KBiS2 [R-3m], interstitial Bi by HSE06 hybrid DFT => (+5/+4) thermodynamic transition level above the valence band edge 0.12 eV, (+5/+4) thermodynamic transition level below the conduction band edge 2.01 eV, (+4/+3) thermodynamic transition level above the valence band edge 0.13 eV, (+4/+3) thermodynamic transition level below the conduction band edge 2.01 eV, (+3/+1) thermodynamic transition level above the valence band edge 1.01 eV, (+3/+1) thermodynamic transition level below the conduction band edge 1.13 eV
MoO2Cl2 [Cc] by HSE06 hybrid DFT => calculated bandgap 3.3 eV